Computed values

Within r²SCAN, InZn2Sr3 in P4/mmm is found to have a states at the Fermi level of 0.59 per eV per atom.

Sc2O2S in P-3m1 was studied in r²SCAN, where its strongest infrared line equals 409 cm-1, its strongest infrared line's intensity equals 2774 km/mol, its total infrared intensity equals 5230 km/mol and its highest polar longitudinal frequency equals 627 cm-1.

ZnRhYSi2 in I-4m2 was studied in r²SCAN, where its mean Bader basin volume (Y) equals 14.9 Å³, its mean Bader basin volume (Rh) equals 19.9 Å³, its mean Bader basin volume (Zn) equals 12.9 Å³ and its mean Bader basin volume (Si) equals 17.1 Å³.

B1 CdS was studied in r2SCAN + spin-orbit coupling (remark: The undoped crystal's own electrons and holes change the coefficient by 10 μV/K or more up to 10¹⁸ per cm³ at 600 K and up to 10¹⁹ at 900 K, and the second set's often at heavier doping and lower temperature too. Those values, of which some even have their sign reversed, hang on the gap, and on giving electrons and holes the same relaxation time. r2SCAN usually makes a gap too narrow. HSE06 gives these bands a gap of 1.23 eV), where its undoped conductivity over relaxation time (600 K) equals 0.025 ×10¹⁸ per Ω m s and its undoped conductivity over relaxation time (900 K) equals 0.45 ×10¹⁸ per Ω m s.

Mo4SiB in P4/mcc was studied in r²SCAN, where its formation energy equals -0.30 eV/atom.

ScZr2N in P63/mmc was studied in GGA-PBEsol, where its shear modulus equals 63 GPa and its Young's modulus equals 160 GPa.

PbAl2Se4O12 in P1 was studied in r2SCAN shifted to the HSE06 gap + spin-orbit coupling, where its refractive index at 589 nm (at 21° from b) equals 1.88, its refractive index at 589 nm (at 34° from c) equals 1.98 and its refractive index at 589 nm (at 31° from a) equals 2.01.

HgO in P6_3mc was studied in r²SCAN, where its density equals 10.52 g/cm³, its mean distance to the nearest neighbour equals 2.225 Å, its lattice constant a equals 3.837 Å, its lattice constant c equals 5.365 Å and its mean distance from the Hg site to its 4 nearest neighbours equals 2.287 Å. In experiments on HgO (montroydite, orthorhombic, Pnma), the density is 11.1 g/cm³ (277 K).

Within r2SCAN+D4, Al6Se5S in P3m1 (under 1.5 GPa) is found to have a hole mass (harmonic mean over directions) of 0.459 m_e.

α-Sr2VO4 in I4/mmm (+1% biaxial strain in the (001) plane) was studied in GGA-PBEsol, where its lowest optical phonon at the zone centre (negative if imaginary) equals 119.8 cm⁻¹.

Within r²SCAN, ScCu2YO4 in P-3m1 is found to have a strongest Raman line of 108 cm-1, a strongest Raman line percent of area of 31, a strongest Raman line efficiency of 97 ×10⁻⁹ per cm per sr, a total Raman efficiency of 310 ×10⁻⁹ per cm per sr and a mean electronic permittivity of 5.09.

Within r²SCAN, RhCoTi6 in I4/mmm (remark: metallic, and in good metals electrons carry most of the heat) is found to have a bulk over shear modulus of 2.02, a longitudinal sound speed of 6.20 km/s, a transverse sound speed of 3.38 km/s, a mean sound speed of 3.77 km/s, a Debye temperature of 450 K and a minimum lattice thermal conductivity of 1.2 W/(m K).

Within r2SCAN+rVV10, 2H-NbTe2 (remark: metallic, and in good metals electrons carry most of the heat) is found to have a bulk over shear modulus of 1.54, a longitudinal sound speed of 2.98 km/s and a minimum lattice thermal conductivity of 0.40 W/(m K).

Zn6Pt2Mg in C2/m was studied in r²SCAN, where its interband ε2 (3 eV) equals 12 and its interband ε2 (5 eV) equals 6.8.

Within r²SCAN, CuSb3P6O24 in R3 is found to have a rms displacement along one axis at 298 K (Cu) of 0.068 Å, a rms displacement along one axis at 298 K (Sb) of 0.061 Å, a rms displacement along one axis at 298 K (P) of 0.067 Å and a rms displacement along one axis at 298 K (O) of 0.099 Å.

Within r²SCAN, the (010) surface of V2Mn3Ga in Cmmm is found to have a surface energy of 1.75 J/m2.

Within MS2, VCl3 in C2/m is found to have a largest spin moment on one atom of 1.831 μB.

Within CAM-B3LYP, TiAlLiSe4 in I-4 is found to have a calculated band gap of 5.32 eV.

Within r2SCAN+U, Co2InSnO6 in R3 is found to have an energy above hull of 62 meV/atom, a density of 6.80 g/cm³ and a formation energy with spin-orbit coupling of -1.592 eV/atom.

PdHfHg in P4/nmm was studied in GGA-PBEsol, where its lowest optical phonon at the zone centre (negative if imaginary) equals 56.08 cm⁻¹.

Within r2SCAN + spin-orbit coupling, ZrGaCsBr6 in P-31c is found to have a valence spin splitting of 0.00 meV, a valence spin splitting coefficient α of 0.00 eV Å, a conduction spin splitting of 0.00 meV and a conduction spin splitting coefficient α of 0.00 eV Å.

Within r²SCAN, Ga3ScCa in Cmcm is found to have a permittivity at 633 nm (ε1) of -0.03 and a permittivity at 633 nm (ε2) of 16.

IrCrNbTi in F-43m was studied in r²SCAN, where its electrons per atom (filled shells, Ti 3d) equals 2.8, its band centre from the Fermi level (filled shells, Ti 3d) equals -2.43 eV, its electrons per atom (filled shells, Nb 4d) equals 4.2, its band centre from the Fermi level (filled shells, Nb 4d) equals -3.12 eV, its electrons per atom (filled shells, Cr 3d) equals 5.3 and its band centre from the Fermi level (filled shells, Cr 3d) equals -1.47 eV.

Within r2SCAN+U+rVV10, a (010) slab of monoclinic MnSO3·3H2O (terminated by O (out of O2H) over H, H, OH (out of O2H) and S) is found to have a filled surface states above valence top of 0.18 eV, an empty surface states below conduction bottom of 0.77 eV and a tensile surface stress averaged over directions of 0.4 N/m.